Simulation summary

compound & symmetry & case & theory & remark & result & expt. \\
\hline
monoclinic Y$_4$RhBi & P2$_1$/m & - & r2SCAN & metallic, and in good metals electrons carry most of the heat & B/G ratio 2.21; longitudinal wave velocity 3.63 km/s; sound velocity v$_T$ (shear mode) 1.93 km/s; average sound velocity 2.16 km/s; Debye temperature 211 K; minimum phonon thermal conductivity 0.45 W/m-K & - \\
Cu2TeSe6 & P-31m & - & PBEsol & - & softest optical mode frequency at q = 0 (negative if unstable) 53.07 1/cm & - \\
tetragonal V$_2$Ru$_3$Zn(100) surface & P4/mmm & top layer half a layer of V$_2$Zn, then 3 Ru & r2SCAN & - & γ$_{surf}$ 2.9 J m-2 & - \\
β-Zn$_2$P$_2$O$_7$ & - & - & r2SCAN + spin-orbit coupling & - & valence-band spin-splitting energy 0.00 meV; valence-band spin-splitting coefficient α 0.00 eV Å; conduction-band spin splitting Δ$_c$ 0.00 meV; conduction band spin splitting parameter α$_c$ 0.00 eV Å & - \\
hexagonal Hf$_6$Sn$_2$P & P$\bar{6}$2m & - & r2SCAN & - & mean imaginary dielectric constant ε₂ due to interband transitions at wavelengths of 800 to 2500 nm 35 & - \\
rutile CrO$_2$ & P4$_2$/mnm & - & r2SCAN & - & T$_{Curie}$ 795 K; mean-field transition temperature T$_{MF}$ 1050 K; Weiss temperature 1050 K; magnon bandwidth W 424 meV & Curie temperature = 387 K \\
trigonal Sc$_2$S$_3$ & P$\bar{3}$m1 & - & r2SCAN + spin-orbit coupling & - & valence-band spin-splitting energy 0.00 meV; valence-band spin-splitting coefficient α 0.00 eV Å; conduction-band spin splitting Δ$_c$ 0.00 meV; conduction band spin splitting parameter α$_c$ 0.00 eV Å & - \\
orthorhombic LaYCoCu & Amm2 & - & r2SCAN & - & magnetization 0.058 T; spin polarisation P(E$_F$) 13 % & - \\
Ga1.75Rh0.25Se3 & Cc & random alloy & r2SCAN & - & mean atomic volume 25 Å^3/atom & - \\
tetragonal ErZn$_{12}$ & I4/mmm & - & r2SCAN & - & ħω_max 36 meV & - \\
hexagonal AgF & P6$_3$/mmc & - & r2SCAN & - & nearest-neighbour bond length d(Ag–F) 2.45 angstrom & - \\
tetragonal Sc$_4$FeCo & P4/mmm & - & r2SCAN & - & ρλ along the worst axis 28.2 ×10⁻¹⁶ Ω m²; charge-current spin polarization P$_j$ 76 % & - \\
cubic Ni$_6$PdO$_8$ & Fm$\bar{3}$m & - & r2SCAN+U & - & CBM effective mass 0.97 m0 & - \\
ScHfGa6 & P4/mmm & - & r2SCAN & - & lightness (L*) 83; CIELAB red-green coordinate a* 0.00; b* -3; chroma (C*$_{ab}$) 3 & - \\
Ba3Cu2O6 & I4/mmm & - & r2SCAN & - & avg. Bader charge (Ba) 1.55 e; avg. Bader charge (Cu) 1.24 e; avg. Bader charge (O) -1.19 e & - \\
monoclinic Na$_4$CuPoO$_6$ & C2/c & - & r2SCAN shifted to the HSE06 gap & - & refractive index n at 5° from [100] (λ = 589 nm) 1.94; b-axis refractive index at 589 nm 2.03; RI at 589 nm (close to the ab-plane normal) 2.11 & - \\
rutile MgF$_2$ & - & - & r2SCAN & - & single-crystal elastic constant C33 214 GPa; single-crystal elastic constant C44 58.8 GPa; single-crystal elastic constant C66 104 GPa & C33 = 199 GPa (tetragonal, single crystal, 298 K), C44 = 55.2 GPa (single crystal, 298 K, ultrasonic pulse), C66 = 97.8 GPa (single crystal, 298 K, ultrasonic pulse) \\
Al4P3As & P3m1 & - & HLE17 & - & calculated minimum direct band gap 2.750 eV & - \\
monoclinic Ti$_4$Ta$_2$In & C2/m & - & r2SCAN + spin-orbit coupling & - & MCA constant 1.65 MJ/m³; magnetocrystalline anisotropy energy 0.33 meV per magnetic atom; anisotropy field 9.4 T; hardness parameter κ 3.26; upper limit of the energy product 39 kJ/m³; spin magnetization 0.44 T & - \\
skutterudite TbRu₄P₁₂(100) slab & - & - & r2SCAN & - & γ$_{surf}$ 1.4 J m-2 & - \\
tetragonal GdNi$_2$B$_2$(116) surface & I4/mmm & - & r2SCAN & - & γ$_{surf}$ 1.8 J m-2 & - \\
InGa2Al5N8 & P3m1 & - & PBEsol+D3 & - & calculated largest energy gap near the Fermi level 1.586 eV; calculated HOMO-LUMO energy gap ΔE$_{HL}$ 1.586 eV & - \\
MgFeSn2 & Cmcm & - & r2SCAN & - & maximum sphere-projected spin moment 2.29 μ_B & - \\
monoclinic Y$_2$ZnO$_4$ & C2/m & magnesium atom occupying an yttrium lattice site, crystallographic site 4i, (x, y, z) = (0.11, 0, 0.45) & r2SCAN with HSE06 band edges & - & emission FWHM at room temperature for electron capture in charge state 0 0.76 eV & - \\